Simulation summary

## InGaSnO5 (P2/m, #10)
DFT-r2SCAN results
conventional cell volume: 410.2 Å³
number of atoms in the cell: 32

## V3WO8 (Immm)
DFT-r2SCAN results
conventional cell volume (24 atoms): 249.1 Å³

## ε-Bi2O3 (Pccn, #56)
DFT-r2SCAN results
conventional cell volume: 363.6 Å³
number of formula units Z: 4
volume per atom: 18.18 Å³

## InBr (Cmcm, #63)
optB86b-vdW results
conventional cell volume (8 atoms): 253.8 Å³

## SrF2 (P-62m, #189)
r²SCAN0 results
conventional cell volume: 129.2 Å³
number of atoms in the cell: 9
volume per atom: 14.36 Å³

## GdLuAs2 (R-3m, #166)
DFT-r2SCAN results
conventional cell volume (hexagonal axes, Z = 3): 289.9 Å³

## Mo3S5Se (P3m1, #156)
GFN1-xTB (tight binding) results
remark: doubtful: it relaxed to a cell whose proportions differ from the given one's by over 8%
conventional cell volume: 162.8 Å³
number of atoms in the cell: 9

## BN (F-43m, #216)
DFT-PBEsol results
conventional cell volume: 46.96 Å³
number of formula units Z: 4
volume per atom: 5.870 Å³

## TlAlS2 (I-4m2, #119)
DFT-r2SCAN results
conventional cell volume (8 atoms): 185.1 Å³

## La2Cu7Ga3 (P2/m, #10)
DFT-r2SCAN results
conventional cell volume: 196.1 Å³
number of atoms in the cell: 12
volume per atom: 16.34 Å³

## ordered Mg0.25Zn0.75O (Pm, #6)
SevenNet-l3i5 (machine-learned potential) results
conventional cell volume: 98.97 Å³
number of atoms in the cell: 8

## Ag4Al7 (C2/m, #12)
DFT-r2SCAN results
conventional cell volume (22 atoms): 359.0 Å³
volume per atom: 16.32 Å³

## AgFeO2 (I-42d, #122)
r²SCAN+U results
conventional cell volume (16 atoms): 221.9 Å³

## Tb2Ni2Zn (Immm, #71)
DFT-r2SCAN results
conventional cell volume (Z = 2): 181.5 Å³

## MgCdZn4Te6 (P3m1, #156)
DFT-PBEsol results
conventional cell volume (12 atoms): 355.9 Å³

## CuMg2GaS4 (I-4, #82)
r²SCAN+rVV10 results
conventional cell volume: 326.1 Å³
number of formula units Z: 2
volume per atom: 20.38 Å³